DFT results

With r2SCAN, we obtain for recoil-free γ-ray resonance absorption by iridium-193 in intermetallic Y4TiIr5 in P4/mmm a mean IS (vs. metallic Ir) of 1.31 mm/s.
Calculations on the 193Ir Mössbauer spectrum of Ti2MnIr2ZnAl2 in P-4m2 with r2SCAN yield a mean IS (vs. metallic Ir) of 1.15 mm/s.
Calculations on recoil-free γ-ray resonance absorption by iridium-193 in yttrium iridium gallium boride (Y2Ir5GaB2) in P4/mbm with r2SCAN yield a mean IS (vs. metallic Ir) of -0.24 mm/s.
Calculations on recoil-free γ-ray resonance absorption by iridium-193 in intermetallic V2CrIr9 in P4/mmm with r2SCAN yield a mean IS (vs. metallic Ir) of 0.69 mm/s.
With r2SCAN, we obtain for recoil-free γ-ray resonance absorption by iridium-193 in intermetallic YIr2 in P6_3/mmc a mean IS (vs. metallic Ir) of 1.07 mm/s.
With r2SCAN, we obtain for recoil-free γ-ray resonance absorption by iridium-193 in intermetallic Ru3Ir5 in Cmmm a mean IS (vs. metallic Ir) of 0.57 mm/s.
Calculations on the 193Ir Mössbauer spectrum of Sm2Ir3Ge5 in Ibam with r2SCAN yield a mean IS (vs. metallic Ir) of -0.06 mm/s.
Calculations on recoil-free γ-ray resonance absorption by iridium-193 in intermetallic Sc4Ir3Ag in P4/mmm with r2SCAN yield a mean IS (vs. metallic Ir) of 1.28 mm/s.
Calculations on recoil-free γ-ray resonance absorption by iridium-193 in silver iridium fluoride (Ag3IrF8) in C2 with r2SCAN yield a mean IS (vs. metallic Ir) of -1.42 mm/s.